DFT results

| compound | space group | case | functional | remark | Debye temperature from elastic constants [K] | measured |
|---|---|---|---|---|---|---|
| NiCu5Al4 | Cm | - | DFT-PBEsol | - | 438.6 | - |
| hexagonal CdWN₂ | P6₃/mmc | lattice fixed to that of ZnWN₂ | DFT-PBEsol | - | 538.2 | - |
| Sc6HfZr | Pm | 1 + 1 superlattice | PET-OMAD-S (machine-learned potential) | - | 284.8 | - |
| tetragonal TaMnPtRh | I4̄m2 | - | PET-OMat-S (machine-learned potential) | - | 328.3 | - |
| Ti4Mo3Rh | Pmmm | - | DFT-PBEsol | - | 330.8 | - |
| K2ZnSe2 | Ibam | - | DFT-r2SCAN | - | 197.7 | - |
| tetragonal Ti₂WCu | P4/mmm | - | DFT-r2SCAN | - | 330.3 | - |
| orthorhombic Ru₂Ni | Cmcm | - | DFT-HSE06 | - | 515.5 | - |
| orthorhombic Pd₂AgCu₃ | Fddd | - | EAM (force field) | - | 254.2 | - |
| orthorhombic Sn₃Pb₂Si₃ | Amm2 | - | MACE-MPA-0 (machine-learned potential) | - | 134.8 | - |
| Nb2ZrTaW4Si4 | Amm2 | - | DFT-PBEsol | - | 416.5 | - |
| trigonal ScLuAl₂O₆ | P3̄m1 | - | DFT-PBEsol | - | 626.3 | - |
| AlB2-type niobium diboride | - | - | DFT-PBEsol | - | 883.5 | Debye temperature 720 K (300 K) |
| tetragonal Rb₂Mg₂H₄ClF | I4/mmm | - | PET-MAD-S 1.6 (machine-learned potential) | - | 404.5 | - |
| cotunnite-type strontium hydride | Pnma | - | DFT-PBEsol | - | 372.5 | - |
| orthorhombic PtCo₃Si₂ | Pmc2₁ | - | MACE-MPA-0 (machine-learned potential) | - | 412.4 | - |
| trigonal SrCa₂Te₃ | P3̄m1 | - | DFT-PBEsol | - | 234.2 | - |
| ZnLuAlSe4 | I-4 | - | DFT-r2SCAN | - | 168.8 | - |
| orthorhombic K₃SbS₂Se₂ | Fmm2 | - | PET-OMAD-S+D3(BJ) (machine-learned potential) | - | 147.5 | - |
| monoclinic Y₂ScNiZn₂ | P2/m | - | MACE-MPA-0 (machine-learned potential) | - | 308.0 | - |
| Ca4SnN4 | P-1 | - | DFT-PBEsol | - | 432.7 | - |
| orthorhombic Pd₃ZnO₆ | Cmmm | - | DFT-PBEsol | - | 424.3 | - |
| rhombohedral Na₂SnGeCl₆ | R3 | - | HISS | - | 130.2 | - |
| Y2Cr2In | Cmmm | - | PET-OMat-S (machine-learned potential) | doubtful: it relaxed to a cell whose proportions differ from the given one's by over 8% | 247.2 | - |